Calculated properties

With DFT-r2SCAN, we obtain for the (001) surface of orthorhombic Zr5Sb3 (zirconium antimonide) (Pnma) (outermost layer 2 Sb, subsurface Zr and, on the other side, outermost layer Sb, subsurface Zr) a mean surface energy γ of 1.46 J/m² and a half the trace of the mean surface stress tensor (tensile positive) of 1.3 N/m.
With r2SCAN+U, we obtain for trigonal SrCaVF6 (strontium calcium vanadium fluoride) (P-31c) an E above hull of 74 meV per atom and a density of 3.41 g cm⁻³.
Calculations on tetragonal Ir5ZnGa4 intermetallic (P4/mmm) with DFT-r2SCAN yield a reflectivity at 450 nm of 45 %, a reflectivity at 550 nm of 46 %, a reflectivity at 633 nm of 49 % and a reflectivity at 650 nm of 50 %.
With PBEsol+DMFT, we obtain for Mn_Fe in cubic Sr2FeNiO6 (strontium iron nickel oxide) (Fm-3m) (1/4 substitution) a max. long-lived d moment (PM state) of 3.196 Bohr magnetons and a maximum equal-time d-shell moment of 3.420 Bohr magnetons.
With r2SCAN+D4, we obtain for the (001) surface of P4Se5 (Pna21) a surface energy of 0.16 J/m².
With DFT-HSE06, we obtain for Ti_i in orthorhombic Ba2TiS4 (barium titanium sulfide) (Pnma) (remark: From another starting structure this defect rearranged the whole cell, so a lower form exists, its energies are upper limits, and its levels may be wrong) a trap level Et − Ev (3+/4+) of 0.40 eV, a trap depth Ec − Et (3+/4+) of 2.56 eV, a trap level Et − Ev (2+/3+) of 1.13 eV, a trap depth Ec − Et (2+/3+) of 1.82 eV, a trap level Et − Ev (+/2+) of 2.14 eV and a trap depth Ec − Et (+/2+) of 0.82 eV.
With DFT-PBEsol, we obtain for cubic BNbO4 (F-43m) an enthalpy of formation of -2.58 eV per atom.
Calculations on monoclinic Ni2CrWO8 (nickel chromium tungsten oxide) (P2) with Meep, on r2SCAN with the gap of HSE06 yield a wire grid polarizer contrast ratio at 193 nm of 25.8 dB and a wire grid polarizer transmission (193 nm) of 28 %.
With Boltzmann equation in the hybrid HSE06, we obtain for tetragonal Ga2AgAsSe2 (I-4m2) (temperature: 300) a direction-averaged lattice thermal conductivity κ_lat at 300 K from the HSE06 phonon BTE of 2.56 W/(m K), a lowest directional lattice thermal conductivity at 300 K from the Boltzmann transport equation with HSE06 of 1.45 W/(m K), a HSE06 Boltzmann-transport lattice thermal conductivity anisotropy (highest/lowest direction) at 300 K of 2.14, a HSE06-BTE average phonon linewidth normalized by frequency at 300 K of 2.99 % and an off-diagonal share of the lattice thermal conductivity at 300 K in an HSE06 BTE calculation of 3.89 %.
With DFT-HSE06, we obtain for triclinic CoMn2RuN4 (cobalt manganese ruthenium nitride) (P1) a theoretical energy gap of 0.00 eV.
With DFT-r2SCAN, we obtain for cubic BaLaAl4 intermetallic (F-43m) a 3p orbital population per Al atom (occupied states) of 2.2 and a barycentre of the filled part of the Al 3p band referenced to the Fermi energy of -2.62 eV.
With DFT-r2SCAN, we obtain for Sr2Ga3Al (P-6m2) a mean density of states in a window of roughly ±0.4 eV centred on EF of 0.397 states/eV per atom.
With PBEsol+D3, we obtain for rhombohedral Zn2In2O5 (zinc indium oxide) (R3m) (remark: doubtful) a directionally averaged hole effective mass (harmonic mean) of 1.934 m0.
Calculations on SmCo4B4 (P42/n) with DFT-r2SCAN (remark: 4f moments left out; the magnetic order is undecided) yield a highest magnetic moment on any atom of 0.47 Bohr magnetons, a saturation magnetization of 0.00 T, a magnitude of the spin polarisation of the Fermi-level density of states of 0.00 % and a magnetic energy difference ΔE = E_other − EFM (lowest-energy other order) of -1 meV per magnetic atom.
Calculations on ZnSiPSb (Cc) (+0.75% biaxial strain in the (001) plane) with r2SCAN+D3(BJ)-ATM (remark: doubtful) yield a mean high-frequency relative permittivity of 12.27 and a long-wavelength index of refraction (isotropic average) of 3.502.
Calculations on orthorhombic LaAgZn2Al intermetallic (Imm2) with DFT-r2SCAN yield an incompressibility of 77 GPa.
Calculations on trigonal Li3GdAs2 (lithium gadolinium arsenide) (P-3m1) with DFT-r2SCAN yield a mean Li Bader volume of 3.6 Å3, a mean Gd Bader volume of 18.4 Å3 and a mean As Bader volume of 38.7 Å3.
With HISS, we obtain for neutral Cu_Pt in monoclinic PtCu5 intermetallic (Cm) (36-atom supercell) a mean density of states in a window of roughly ±0.4 eV centred on EF of 0.234 states/eV per atom.
Calculations on Cu2CdSnS4(001) covered by tetragonal YSi2(001) with r2SCAN+rVV10 yield a minimum interfacial distance of 2.34 Å and an interface dipole potential step ΔV of -0.101 eV.
With r2SCAN+rVV10 and r2SCAN, we obtain for CsDySiS4 (P212121) (remark: signs depend on the cell's orientation) a piezoelectric modulus e14 of 0.00 C m⁻², a piezoelectric modulus e25 of 0.02 C m⁻² and a piezoelectric modulus e36 of -0.04 C m⁻².
With N12, we obtain for tetragonal FeTlKRbO4 (I-4) (remark: not the ground state) an enthalpy of formation of -1.08 eV per atom.
Calculations on rhombohedral PtN2O2 (R-3m) with r2SCAN+D3(BJ) yield an average electron effective mass of 2.96 m0.
Calculations on trigonal KMnTc2O8 (potassium manganese technetium oxide) (P-3m1) with DFT-HSE06 yield a theoretical energy gap of 0.00 eV.
With DFT-r2SCAN, we obtain for tetragonal Ti5GaSb2 (titanium gallium antimonide) (I4/mcm) a G of 74 GPa and an E of 186 GPa.
Calculations on tetragonal InCu2BSe4 (I-4) with r2SCAN+SOC (remark: The undoped crystal's own electrons and holes change the coefficient by 10 μV/K or more up to 10¹⁸ per cm³ at 900 K, and the second set's often at heavier doping and lower temperature too. Those values hang on the gap, and on giving electrons and holes the same relaxation time. r2SCAN usually makes a gap too narrow. HSE06 gives these bands a gap of 1.63 eV) yield a S_undoped(600 K) of -573 uV/K and a S_undoped(900 K) of -381 uV/K.
Calculations on Cu0.64La0.23Al0.13 metallic glass with DFT-r2SCAN (remark: a learned potential made the glass; not converged) yield a Seebeck coefficient at 300 K of -0.4 uV/K.
Calculations on Ba3La2Y2O9 (R3) with DFT-PBEsol yield an enthalpy of formation of -3.19 eV per atom.
Calculations on trigonal HfTi5C4 (hafnium titanium carbide) (P3m1) with vdW-DF-C09 yield a mean density of states in a window of roughly ±0.2 eV centred on EF of 0.317 states/eV per atom.
With DFT-r2SCAN, we obtain for tetragonal Ni12IrGe3 (nickel iridium germanide) (P4/mmm) an incompressibility of 217 GPa.
Calculations on orthorhombic AgNSiO (Cmcm) with r2SCAN+rVV10 yield a mean density of states in a window of roughly ±0.2 eV centred on EF of 0.320 states/eV per atom.
With DFT-r2SCAN, we obtain for AgGaO2 (R3m) a Vzz(Ag) of -11.1 ×10²¹ V/m², a (Vxx − Vyy)/Vzz at the Ag site of 0.00, a Vzz(Ga) of 2.63 ×10²¹ V/m², a (Vxx − Vyy)/Vzz at the Ga site of 0.00, a Ga NQCC (absolute value) of 10.9 MHz and a highest zero-field quadrupole resonance frequency of the Ga nuclei of 5.44 MHz.
With DFT-r2SCAN, we obtain for the (001) surface of monoclinic Hf2Ti2C3 (hafnium titanium carbide) (C2/m) a surface energy of 2.27 J/m².